| formula | symmetry | method | result | measured |
|---|---|---|---|---|
| antimony selenide bromide | No. 62 | r2SCAN+rVV10 | shear modulus of elasticity 10.1 GPa; Young modulus 26.4 GPa; Poisson's ratio σ 0.30; ρ_calc 5.37 g cm⁻³; B 21.2 GPa; A_U 2.0 | density 5.57 g/cm³ (298 K, X-ray) |
| Tl3Ba2US6 | C2/m | r2SCAN+rVV10 | shear modulus of elasticity 17.0 GPa; Young modulus 43.9 GPa; Poisson's ratio σ 0.29; ρ_calc 6.13 g cm⁻³; B 34.3 GPa; A_U 1.2 | - |
| CoGa3Sc3 | No. 12 | r2SCAN | shear modulus of elasticity 51 GPa | - |
| Ni2O3Sc | No. 11 | r2SCAN+U | shear modulus of elasticity 53 GPa; Young modulus 144 GPa | - |
| Al9InMg5Te20 | No. 1 | r2SCAN+rVV10 | shear modulus of elasticity 17 GPa; Young modulus 44 GPa | - |
| CaNRh | No. 131 | r2SCAN | shear modulus of elasticity 53.3 GPa; Young modulus 137 GPa; Poisson's ratio σ 0.29; ρ_calc 5.39 g cm⁻³; B 81.9 GPa; A_U 3.2 | - |
| Y3Cu2Zn4 | C2/m | r2SCAN | shear modulus of elasticity 28.2 GPa; Young modulus 75.2 GPa; Poisson's ratio σ 0.33; ρ_calc 6.24 g cm⁻³; B 68.7 GPa; A_U 0.72 | - |
| Ni3O4 | C2/m | r2SCAN+U | shear modulus of elasticity 83.2 GPa; Young modulus 213 GPa; Poisson's ratio σ 0.28; ρ_calc 5.79 g cm⁻³; B 162 GPa; A_U 0.16 | - |
| P3V2W | No. 26 | r2SCAN | shear modulus of elasticity 117 GPa; Young modulus 286 GPa; Poisson's ratio σ 0.22; ρ_calc 7.64 g cm⁻³; B 172 GPa; A_U 0.29 | - |
| Mn6Nb2SnTi3 | No. 164 | r2SCAN | shear modulus of elasticity 84 GPa; Young modulus 199 GPa | - |
| BaF10S2 | No. 15 | r2SCAN+rVV10 | shear modulus of elasticity 8.3 GPa; Young modulus 21.8 GPa; Poisson's ratio σ 0.31; ρ_calc 3.51 g cm⁻³; B 16.4 GPa; A_U 2.9 | - |
| AlBMn | No. 12 | r2SCAN | shear modulus of elasticity 133 GPa; Young modulus 305 GPa; Poisson's ratio σ 0.15; ρ_calc 4.93 g cm⁻³; B 142 GPa; A_U 0.46 | - |
| copper indium disulfide | No. 156 | r2SCAN | shear modulus of elasticity 21.3 GPa; Young modulus 57.7 GPa; Poisson's ratio σ 0.36; ρ_calc 4.73 g cm⁻³; B 67.6 GPa; A_U 0.97 | CuInS2 (chalcopyrite, I-42d): density 4.75 g/cm³, bulk modulus 71.1 GPa |
| Ag2CoF6Mg | No. 14 | r2SCAN+U | shear modulus of elasticity 28.5 GPa; Young modulus 77.9 GPa; Poisson's ratio σ 0.37; ρ_calc 5.60 g cm⁻³; B 96.0 GPa; A_U 0.11 | - |
| TaW3 | No. 123 | r2SCAN | shear modulus of elasticity 131 GPa; Young modulus 342 GPa; Poisson's ratio σ 0.30; ρ_calc 18.6 g cm⁻³; B 292 GPa; A_U 0.09 | - |
| sodium hexafluoroindate | No. 14 | r2SCAN+rVV10 | shear modulus of elasticity 24 GPa; Young modulus 63 GPa | - |
| Re9W3Zr4 | No. 221 | r2SCAN | shear modulus of elasticity 134 GPa; Young modulus 346 GPa | - |
| Co7GeSc4 | No. 164 | r2SCAN | shear modulus of elasticity 23 GPa; Young modulus 66 GPa | - |
| sodium lanthanum double sulfate | No. 2 | r2SCAN | shear modulus of elasticity 31.3 GPa; Young modulus 81.4 GPa; Poisson's ratio σ 0.30; ρ_calc 3.90 g cm⁻³; B 65.4 GPa; A_U 0.81 | - |
| Pd5Se4 | P21/c | r2SCAN | shear modulus of elasticity 29.7 GPa; Young modulus 81.8 GPa; Poisson's ratio σ 0.38; ρ_calc 8.32 g cm⁻³; B 109 GPa; A_U 1.6 | - |
| Se3V2 | No. 12 | r2SCAN+rVV10 | shear modulus of elasticity 25.1 GPa; Young modulus 62.0 GPa; Poisson's ratio σ 0.24; ρ_calc 5.57 g cm⁻³; B 31.9 GPa; A_U 8.1 | - |
| Co4S8Sn | No. 216 | r2SCAN | shear modulus of elasticity 40 GPa; Young modulus 104 GPa | - |
| BLuPt2 | No. 180 | r2SCAN | shear modulus of elasticity 56.8 GPa; Young modulus 154 GPa; Poisson's ratio σ 0.36; ρ_calc 15.2 g cm⁻³; B 182 GPa; A_U 0.08 | - |
| CoScSi | No. 129 | r2SCAN | shear modulus of elasticity 81 GPa; Young modulus 198 GPa | - |